{"compound": "Ni3Ag2O6", "space_group": "C2/m", "method": "r2SCAN+U", "mass density [g cm⁻³]": 6.24, "signed distance to the hull of all other phases (positive above) [meV per atom]": 49}